Calculated properties

formula & symmetry & functional & result \\
\hline
Nb₂PdSeTe₅ & Cm, No. 8 & rVV10 & volume of the unit cell (18 atoms) 495.4 Å³ \\
Fe₅In & Cmmm, No. 65 & PBEsol & volume of the unit cell (Z = 2) 149.9 Å³ \\
AlBMo MAB phase & - & PBEsol & volume of the unit cell (12 atoms) 137.5 Å³ \\
ScSi2 & I41/amd & r2SCAN+D3(BJ) & volume of the unit cell 203.2 Å³; number of formula units Z 4 \\
Au₃PS₄ & I4̄2m, No. 121 & PET-OMAD-S (machine-learned potential) & volume of the unit cell 326.5 Å³; number of formula units Z 2 \\
CoFe₄V & P3m1, No. 156 & r2SCAN & volume of the unit cell (Z = 1) 71.40 Å³ \\
MgN₄Sc₂Si & I4̄2m, No. 121 & r2SCAN & volume of the unit cell (Z = 2) 201.2 Å³ \\
InBi3 & P4/nmm & r2SCAN+rVV10 & volume of the unit cell (Z = 2) 277.9 Å³ \\